[DFT (PBE)] alpha-NaS [P-62m]: unit cell volume = 275.4 Å³, number of atoms in the cell = 12
[PET-OMAD-S (machine-learned potential)] tetragonal In-Sn compound InSn [P4/mmm, tetragonal]: unit cell volume (2 atoms) = 51.95 Å³
[r2SCANh] triclinic La7BiAuTa7O32 [P1, triclinic]: unit cell volume = 652.8 Å³, number of formula units Z = 1
[r2SCAN+rVV10] rhombohedral MgScAlHfO6 [R3, rhombohedral]: unit cell volume (hexagonal axes, Z = 3) = 319.2 Å³
[r2SCAN+rVV10] orthorhombic cesium beryllium telluride Cs2BeTe2 [Ibam, orthorhombic]: unit cell volume = 782.4 Å³, number of formula units Z = 4
[MACE-MPA-0 (machine-learned potential)] Ta2MnOs [P4/mmm]: unit cell volume (Z = 1) = 60.58 Å³, volume per atom = 15.15 Å³
[DFT (PBEsol)] tetragonal Cd5S4Te [I-4, tetragonal]: unit cell volume (20 atoms) = 526.8 Å³
[DFT (PBEsol)] monoclinic Zr4S5TeSe2 [Cm, monoclinic]: unit cell volume (24 atoms) = 574.9 Å³
[vdW-DF-C09] tetragonal Ta-V-Pd-Al compound TaVPd2Al2 [P-4m2, tetragonal]: unit cell volume (Z = 1) = 103.8 Å³
[r2SCAN meta-GGA] RuSiO4 [P-421m]: unit cell volume = 109.6 Å³, number of atoms in the cell = 12, volume per atom = 9.130 Å³
[GFN1-xTB (tight binding)] hexagonal carborundum [P63/mmc, hexagonal]: unit cell volume (Z = 2) = 69.53 Å³
[DFT (PBEsol)] tetragonal lead hafnium zirconium oxide Pb2HfZrO6 [P4/mmm, tetragonal]: unit cell volume = 140.8 Å³, number of formula units Z = 1, volume per atom = 14.08 Å³
[SevenNet-0 (machine-learned potential)] tetragonal manganous oxide [I-4m2, tetragonal] (remark: doubtful: it relaxed to a cell whose proportions differ from the given one's by over 8%): unit cell volume = 56.80 Å³, number of atoms in the cell = 4
[GFN1-xTB (tight binding)] W [Pm-3n]: unit cell volume = 141.7 Å³, number of atoms in the cell = 8
[r2SCAN+rVV10] tetragonal PtTiGeSi [P4mm, tetragonal]: unit cell volume = 60.67 Å³, number of atoms in the cell = 4
[DFT-LDA] cubic sodium zinc lead antimonide NaZnPbSb [F-43m, cubic]: unit cell volume = 398.9 Å³, number of atoms in the cell = 16
[r2SCAN+rVV10] tetragonal cesium gold indium iodide Cs2AuInI6 [I4/mmm, tetragonal]: unit cell volume (Z = 2) = 841.8 Å³
[DFT (PBE)] LiFe3O5 [P21]: unit cell volume (Z = 2) = 237.4 Å³
[r2SCAN+rVV10] orthorhombic MgGa2SiAs4 [Pmn21, orthorhombic]: unit cell volume = 366.7 Å³, number of formula units Z = 2
[PET-MAD-S 1.6+D3(BJ) (machine-learned potential)] tetragonal sodium lithium sulfide NaLi3S2 [P-4m2, tetragonal]: unit cell volume = 101.5 Å³, number of atoms in the cell = 6
[r2SCAN meta-GGA] tetragonal Mg-Au-Sn compound MgAu2Sn [P4/mmm, tetragonal]: unit cell volume (4 atoms) = 77.88 Å³
[SevenNet-l3i5 (machine-learned potential)] trigonal W-Ru-Al compound WRuAl [P3112, trigonal]: unit cell volume = 134.2 Å³, number of atoms in the cell = 9, volume per atom = 14.91 Å³
[DFT-LDA] rhombohedral magnesium germanide MgGe2 [R-3m, rhombohedral]: unit cell volume (hexagonal axes) = 180.5 Å³, number of atoms in the cell = 9, volume per atom = 20.05 Å³
[r2SCAN meta-GGA] half-Heusler VCoSn [F-43m]: unit cell volume = 191.5 Å³, number of formula units Z = 4
[r2SCAN meta-GGA] monoclinic Os2SbS3 [C2/m, monoclinic]: unit cell volume = 418.8 Å³, number of atoms in the cell = 24, volume per atom = 17.45 Å³
[DFT (PBEsol)] ZrTiNi4Si12 [C2/m]: unit cell volume = 514.8 Å³, number of atoms in the cell = 36
[r2SCAN+D3(BJ)] NbCdI4 [C2/m]: unit cell volume = 403.9 Å³, number of formula units Z = 2
[r2SCAN meta-GGA] orthorhombic Ta2WCN2 [Amm2, orthorhombic]: unit cell volume (12 atoms) = 136.2 Å³, volume per atom = 11.35 Å³
[PET-OMAD-S (machine-learned potential)] PbZnS2 [Pmn21]: unit cell volume (8 atoms) = 191.1 Å³
[SCAN] cubic calcium vanadium oxide CaV2O4 [Fd-3m, cubic]: unit cell volume = 668.6 Å³, number of atoms in the cell = 56, volume per atom = 11.94 Å³
[r2SCAN0] orthorhombic lanthanum polyphosphate [C2221, orthorhombic]: unit cell volume (Z = 4) = 721.2 Å³
[r2SCAN meta-GGA] tetragonal Fe-Co-Ga compound Fe4CoGa [P4/mmm, tetragonal]: unit cell volume = 71.39 Å³, number of formula units Z = 1, volume per atom = 11.90 Å³